When the Sr2LaPt2(10-11) surface (space group R-3) is calculated with RPBE, the non-dissociative N2 adsorption energy with the RPBE functional is -0.39 eV.